First-principles data

| formula | space group | case | theory | remark | result |
|---|---|---|---|---|---|
| Cr3W3B8 | P-1 | - | BEEF-vdW | - | density of states within about 0.4 eV of the Fermi energy 0.531 states/eV per atom; spin polarization ratio near the Fermi energy 1.63 %; largest atomic spin magnetic moment 0.579 Bohr magnetons |
| AuSnSrZn2 | I4mm | Sn-site Ge (Ge_Sn), dopant: Ge, 20% | DFT (PBEsol) | - | density of states within about 0.4 eV of the Fermi energy 0.351 states/eV per atom |
| BaMg4Ge3 | P4/mmm | neutral Mg vacancy, 32-atom cell | DFT (PBEsol) | - | density of states within about 0.4 eV of the Fermi energy 0.238 states/eV per atom |
| Al2C | P63/mmc | Hg substituting for Al, 1 in 36 | r2SCAN+SOC | - | density of states within about 0.4 eV of the Fermi energy 0.083 states/eV per atom |
| ordered Pd2Te0.5S0.5 | P-6m2 | 1/1 superlattice | r2SCAN+rVV10 | - | density of states within about 0.4 eV of the Fermi energy 0.534 states/eV per atom |
| CoCr2Ir2Ni | Pm | 1/1 superlattice | MVS | - | density of states within about 0.4 eV of the Fermi energy 0.979 states/eV per atom |
| HfRh4Zn2Si | P4/mmm | - | AM05 | - | density of states within about 0.4 eV of the Fermi energy 0.251 states/eV per atom |
| Ga2Mg | Fd-3m | neutral Ga-site vacancy (V_Ga), 48-atom simulation cell | DFT-LDA | - | density of states within about 0.4 eV of the Fermi energy 0.435 states/eV per atom |
| CuGaIrPd | F-43m | Ga-site Li (Li_Ga), 1 out of 8 | HSE06 hybrid DFT | - | density of states within about 0.4 eV of the Fermi energy 0.348 states/eV per atom |
| YSc3Pd8Cu4 | Immm | -0.75% uniaxial strain along [001] | r2SCAN meta-GGA | - | density of states within about 0.4 eV of the Fermi energy 0.307 states/eV per atom; energy relative to the unstrained structure 0.450 meV atom⁻¹; uniaxial tensile stress (negative in compression) -1.059 GPa |
| Fe2MnSi | Fm-3m | Mn-site Re (Re_Mn), 1 out of 8 | BEEF-vdW | - | density of states within about 0.4 eV of the Fermi energy 0.835 states/eV per atom; spin polarization ratio near the Fermi energy 78.27 %; net spin magnetic moment per cell 23.9 Bohr magnetons; largest atomic spin magnetic moment 2.518 Bohr magnetons |
| Zr6FeSb2 | P-62m | Ti substituting for Zr (13-fold site), 8.33% Ti | HSE06 hybrid DFT | doubtful: the cells may differ in a second way, such as a distortion that only some of them made, so their differences needn't come from the stated change | density of states within about 0.4 eV of the Fermi energy 0.591 states/eV per atom |
| luzonite AsCu3S4 | - | As-site Li (Li_As), 1 out of 4 | N12 | - | density of states within about 0.4 eV of the Fermi energy 0.512 states/eV per atom |
| Mo2Si4TaTi | Pmm2 | neutral Si-site vacancy (V_Si) (next to 2 Mo, 6 Si, 2 Ta and 2 Ti), 32-atom simulation cell | DFT (PBEsol) | - | density of states within about 0.4 eV of the Fermi energy 0.544 states/eV per atom |
| Al21Pt8 | I41/a | Pt-site Ni (Ni_Pt) (10-fold site), 1 out of 16 | HSE06 hybrid DFT | - | density of states within about 0.4 eV of the Fermi energy 0.171 states/eV per atom |
| AuCuLu10 | I4/mmm | +2.4% [001] uniaxial strain, lateral dimensions fixed | r2SCAN meta-GGA | - | density of states within about 0.4 eV of the Fermi energy 1.199 states/eV per atom; energy relative to the unstrained structure 4.324 meV atom⁻¹; uniaxial tensile stress (negative in compression) 2.018 GPa |